With r2SCAN+U, we obtain for FeInO3 (space group R-3) an electron effective mass of 4.80 m_e.

Calculations on LiZnSeH (space group R-3m) with PBEsol+D3(BJ) (remark: doubtful: it relaxed to a cell whose proportions differ from the given one's by over 8%) yield an electron effective mass of 0.37 m_e.

Calculations on CaCdAsH (space group R-3m) with DFT (r2SCAN) yield an electron effective mass of 0.57 m_e.

Calculations on iron vanadate (FeVO4) (space group P-1) with r2SCAN+U+rVV10 yield an electron effective mass of 8.30 m_e.

With r2SCAN+rVV10, we obtain for CsTbMgTe3 (space group Cmcm) an electron effective mass of 0.52 m_e.

Calculations on Cs5IBr4 (space group I4/mmm) with r2SCAN+rVV10 yield an electron effective mass of 0.39 m_e.

Calculations on KLaPo2 (space group R-3m) with r2SCAN+rVV10 yield an electron effective mass of 0.57 m_e.

With optPBE-vdW, we obtain for Pb2ScBiO6 (space group R-3) (-0.75% uniaxial strain along [0001]) an electron effective mass of 0.55 m_e.

With DFT (PBEsol), we obtain for Ba4Ca2HfO8 (space group I4/mmm) an electron effective mass of 0.63 m_e.

With DFT (r2SCAN), we obtain for BaSrCl4 (space group P4/mmm) (+1.6% biaxial strain in the (110) plane) (remark: doubtful) an electron effective mass of 0.54 m_e.

With DFT (r2SCAN), we obtain for Al5P2Sb3 (space group R3m) an electron effective mass of 0.18 m_e.

With r2SCAN+rVV10, we obtain for C6H18N2O6S2Zn (space group C2/c) an electron effective mass of 4.30 m_e.

Calculations on Os2OCl8 (space group C2/m) with r2SCAN+rVV10 yield an electron effective mass of 5.50 m_e.

With DFT (r2SCAN), we obtain for CaMgSe2 (space group R3m) an electron effective mass of 0.89 m_e.

With r2SCAN+U+rVV10, we obtain for Hg3VSe2F6 (space group C2/m) an electron effective mass of 9.40 m_e.

With DFT-LDA, we obtain for Pb6S2SeTe3 (space group C2/m) (remark: doubtful) an electron effective mass of 0.13 m_e.

Calculations on LiHoSe2 (space group R-3m) with DFT (r2SCAN) yield an electron effective mass of 0.44 m_e.

Calculations on Ba2AgAuO4 (space group C2/m) with r2SCAN-L yield an electron effective mass of 0.70 m_e.

With SCAN, we obtain for CuBSeS (space group P-4) an electron effective mass of 0.48 m_e.

Calculations on CaMg5Bi4 (space group P-3m1) with DFT (r2SCAN) yield an electron effective mass of 0.25 m_e.

With DFT (r2SCAN), we obtain for SrLa2TeO7 (space group P2_1/c) an electron effective mass of 0.71 m_e.

With DFT (r2SCAN), we obtain for BiPtO3 (space group P2_1/m) an electron effective mass of 1.50 m_e.

With r2SCAN+rVV10, we obtain for Sr2PbCdCl8 (space group P2/m) an electron effective mass of 1.00 m_e.

Calculations on CaSb2O4 (space group P4_2/mbc) with DFT (r2SCAN) yield an electron effective mass of 0.95 m_e.